Simulation summary

lanthanum scandium selenide LaScSe2 in R-3m, (11-20)-oriented surface, 11.9 Å thin film
functional: r2SCAN+D3(BJ)+SOC
remark: doubtful: it includes the strain energy of another functional's geometry
surface energy: 1.08 J/m2

ReAsSe in Pmn21, (110)-oriented surface
functional: r2SCAN+rVV10
surface energy: 1.35 J/m2